Calculated properties

crystal, space group, case, theory, remark, result
cubic Sc6Si2C, Fm-3m, -, HSE12s, -, density of states within about 0.2 eV of the Fermi level 0.865 states/eV per atom
tetragonal YGe2, I41/amd, +2% equibiaxial strain in (001), hybrid DFT (HSE06), -, "density of states within about 0.2 eV of the Fermi level 0.277 states/eV per atom; energy relative to the unstrained cell 8.748 meV/atom; mean in-plane stress, positive in tension 3.111 GPa"
CrMn2Ir3, Amm2, on the lattice of CrIr3Ru2, DFT (PBEsol), doubtful, density of states within about 0.2 eV of the Fermi level 1.004 states/eV per atom; spin polarisation near the Fermi level 5.96 %; largest spin moment on one atom 1.610 μB
Co2Al2Ge, P-3m1, -, DFT (r2SCAN), -, density of states within about 0.2 eV of the Fermi level 0.605 states/eV per atom
La4Mg3Ga, R-3m, -, DFT (r2SCAN), -, density of states within about 0.2 eV of the Fermi level 1.049 states/eV per atom
Ti2AlN MAX phase, -, "+1% equibiaxial strain in (0001), other strain components zero", MS-B86bl, -, "density of states within about 0.2 eV of the Fermi level 0.453 states/eV per atom; energy relative to the unstrained cell 3.011 meV/atom; mean in-plane stress, positive in tension 3.661 GPa"
monoclinic Au3Cu2, C2/m, "(001) surface plane, 4.5 Å thick film", hybrid DFT (HSE06), "doubtful: the k-mesh, or the interpolation on it, may be too coarse", density of states within about 0.2 eV of the Fermi level 0.209 states/eV per atom
B2 PdAl, -, -, r2SCAN+rVV10, -, density of states within about 0.2 eV of the Fermi level 0.298 states/eV per atom; mean Fermi velocity 11.02 10⁵ m/s
β1-Cu3Al, -, -, DFT (LDA), -, density of states within about 0.2 eV of the Fermi level 0.266 states/eV per atom; mean Fermi velocity 11.83 10⁵ m/s
orthorhombic RbAg3Br6, Cmmm, -, WC, -, density of states within about 0.2 eV of the Fermi level 0.395 states/eV per atom
cubic Tl2VF6, Fm-3m, +0.8% uniaxial deformation along [111], DFT (r2SCAN), "doubtful: the cells may be in different spin or electronic states, so their differences needn't come from the stated change", density of states within about 0.2 eV of the Fermi level 0.592 states/eV per atom; largest spin moment on one atom 0.872 μB; energy relative to the unstrained cell -8.436 meV/atom
hexagonal hafnium nitride (HfN), P63/mmc, "(11-20) surface plane, 6.3 Å thick film", DFT (r2SCAN), -, density of states within about 0.2 eV of the Fermi level 0.226 states/eV per atom
tetragonal Ti2Ta2N3, I4/mmm, -, LAK, -, density of states within about 0.2 eV of the Fermi level 0.457 states/eV per atom
AgCuAl3, I4mm, -, DFT (PBEsol), -, density of states within about 0.2 eV of the Fermi level 0.341 states/eV per atom
Cu3Si, Pmm2, -, DFT (PBEsol), -, density of states within about 0.2 eV of the Fermi level 0.261 states/eV per atom; mean Fermi velocity 8.941 10⁵ m/s
Zr2Sn, P4/nmm, -, PBEsol+SOC, -, density of states within about 0.2 eV of the Fermi level 0.786 states/eV per atom
hexagonal CuSnBi, P63mc, 1 GPa, hybrid DFT (HSE06), doubtful: it relaxed to a cell whose proportions differ from the given one's by over 8%, density of states within about 0.2 eV of the Fermi level 0.347 states/eV per atom
Zr2S, P-3m1, -, SCAN, -, density of states within about 0.2 eV of the Fermi level 0.355 states/eV per atom; mean Fermi velocity 4.011 10⁵ m/s
orthorhombic MgHfAg4, Cmmm, 6 GPa, DFT (r2SCAN), -, density of states within about 0.2 eV of the Fermi level 0.364 states/eV per atom
orthorhombic NbHfB2, Amm2, -, OFR2, -, density of states within about 0.2 eV of the Fermi level 0.344 states/eV per atom; mean Fermi velocity 5.221 10⁵ m/s
cubic Ca2WInO6, Fm-3m, at the lattice parameters of Ba2WInO6, DFT (r2SCAN), "doubtful: the average over energy may be far from the value at the Fermi level itself, and can even change the other way", density of states within about 0.2 eV of the Fermi level 0.755 states/eV per atom
tetragonal CaCoSb2, P4/nmm, 6 GPa, hybrid DFT (HSE06), -, density of states within about 0.2 eV of the Fermi level 0.279 states/eV per atom; spin polarisation near the Fermi level 21.78 %; largest spin moment on one atom 1.838 μB
trigonal Ta4W5, P-3m1, -, BLYP, -, density of states within about 0.2 eV of the Fermi level 0.563 states/eV per atom
Ba3Au4, -, "(010) film, with a thickness of about 12 Å", DFT (r2SCAN), -, density of states within about 0.2 eV of the Fermi level 0.549 states/eV per atom
orthorhombic TiTaMo2, Cmcm, "(010) surface plane, 8.9 Å thick film", DFT (PBEsol), -, density of states within about 0.2 eV of the Fermi level 1.058 states/eV per atom
hexagonal AlGa, P-6m2, -, WC, -, "density of states within about 0.2 eV of the Fermi level 0.419 states/eV per atom; Drude plasma energy (mean over directions) 13.18 eV; Drude plasma energy (in the basal plane) 12.68 eV; Drude plasma energy (along c) 14.14 eV; resistivity times mean free path, ρλ (mean over directions) 4.780 10⁻¹⁶ Ω m²; resistivity times mean free path, ρλ (in the basal plane) 5.160 10⁻¹⁶ Ω m²"
cubic Cu3SbS4, P-43m, +1.2% uniaxial deformation along [111], DFT (PBEsol), -, "density of states within about 0.2 eV of the Fermi level 0.292 states/eV per atom; energy relative to the unstrained cell 0.740 meV/atom; uniaxial stress, positive in tension 1.041 GPa"
orthorhombic YNbN2, Pnma, "(010) surface plane, 8.1 Å thick film", DFT (PBEsol), -, density of states within about 0.2 eV of the Fermi level 0.409 states/eV per atom
Sn2ZrS4Te2, P-3m1, at 2 GPa, hybrid DFT (HSE06), -, density of states within about 0.2 eV of the Fermi level 0.183 states/eV per atom
tetragonal Mn2PtGe, P4/mmm, -3.6% uniaxial deformation along [100], optB86b-vdW+SOC, -, "density of states within about 0.2 eV of the Fermi level 0.796 states/eV per atom; largest spin moment on one atom 3.059 μB; largest orbital moment on one atom, in size 0.038 μB"
tetragonal Ti5Te4, I4/m, -, hybrid DFT (HSE06), -, density of states within about 0.2 eV of the Fermi level 0.484 states/eV per atom
orthorhombic dihafnium nitride (Hf2N), Pnnm, "(010) surface plane, 10.9 Å thick film", DFT (PBEsol), -, density of states within about 0.2 eV of the Fermi level 0.756 states/eV per atom